Simulation summary

With r2SCAN+rVV10, we obtain for FeSn2(CN)6 (P-3) a minimum interband spacing to the next-higher band over near-edge electron states of 0.07 eV, a lightest principal electron mass of 1.81 m_e, an electron effective mass in the heaviest direction of 3.76 m_e, an energy of the lowest opposite-spin conduction state above the conduction band minimum of 0.00 eV, a vertical energy gap from the conduction band edge to the next band up of 0.18 eV and a smallest separation ΔE_min to the next band for near-edge hole states of 0.01 eV.